Simulation summary

Li3La3Tl2In intermetallic (space group P-6, hexagonal); r2SCAN; cell volume (9 atoms): 249.3 Å³
silver nickel indium antimonide (AgNi2InSb) (space group P3m1, trigonal); PBEsol; unit cell volume (5 atoms): 83.38 Å³
C5Ge2Si3 (space group Imm2, orthorhombic); LDA; conventional cell volume (20 atoms): 231.9 Å³; volume per atom: 11.59 Å³
β-lead(IV) oxide (space group P4_2/mnm, tetragonal); PBEsol; unit cell volume: 85.50 Å³; number of formula units Z: 2
Pb2SeTe (space group Pmc21); PBEsol; volume of the conventional unit cell: 250.3 Å³; number of formula units Z: 2
Hf2SiGe (space group Amm2, orthorhombic); PET-OMAD-S (machine-learned potential); volume of the unit cell (8 atoms): 138.2 Å³; volume per atom: 17.27 Å³
strontium silver selenide (SrAg2Se2) (space group P-3m1, trigonal); PBEsol; cell volume: 118.8 Å³; number of formula units Z: 1; volume per atom: 23.76 Å³
ScCdNi4 intermetallic (space group F-43m, cubic); r2SCAN; unit-cell volume: 316.0 Å³; number of formula units Z: 4
nickel(II) oxide (space group R-3m, rhombohedral); rigid-ion Morse (force field); cell volume (hexagonal axes, Z = 3): 55.16 Å³
C16 Zr2Ni; PET-OMat-S (machine-learned potential); unit cell volume: 221.4 Å³; number of formula units Z: 4
MnFe3 intermetallic (space group C2/m, monoclinic); MACE-MPA-0 (machine-learned potential); unit cell volume (8 atoms): 85.82 Å³
Hf7Ir intermetallic (space group I4/mmm, tetragonal); HSE06; unit cell volume: 333.6 Å³; number of formula units Z: 2; volume per atom: 20.85 Å³
magnesia (space group I4/m, tetragonal); r2SCAN+rVV10; conventional cell volume (80 atoms): 1070 Å³
α-stannous oxide; HSE06; unit-cell volume: 72.44 Å³; number of formula units Z: 2; volume per atom: 18.11 Å³
CaPd5Sn intermetallic (space group P4/mmm, tetragonal); r2SCAN; unit-cell volume: 125.9 Å³; number of formula units Z: 1; volume per atom: 17.98 Å³
In2SiO (space group R-3m); HSE06; unit cell volume (hexagonal axes): 456.7 Å³; number of atoms in the cell: 24
strontium platinum arsenide (SrPtAs) (space group P6_3/mmc, hexagonal); PET-OMAD-S (machine-learned potential); cell volume V: 139.3 Å³; number of atoms in the cell: 6
K2SiP2 (space group Ibam, orthorhombic); vdW-DF3-opt1; conventional cell volume: 523.3 Å³; number of atoms in the cell: 20; volume per atom: 26.17 Å³
CsTh2As2P (space group P3m1, trigonal); r2SCAN+rVV10; unit cell volume: 191.9 Å³; number of atoms in the cell: 6
BaMg2Sb2 (space group Fddd); PBEsol; volume of the conventional unit cell (40 atoms): 1300 Å³
LuRu2Si2 (space group I4/mmm); r2SCAN; unit cell volume (Z = 2): 161.2 Å³
Au2O3 (space group Fdd2); CHGNet 0.3.0 (machine-learned potential); cell volume V: 566.9 Å³; number of formula units Z: 8
Sr2Pd2Mn2SiGe3 (space group C2, monoclinic); PBEsol; unit-cell volume: 373.8 Å³; number of atoms in the cell: 20
yttrium zirconium nitride (YZr3N4) (space group R-3m, rhombohedral); r2SCAN; unit-cell volume (hexagonal axes, 24 atoms): 302.2 Å³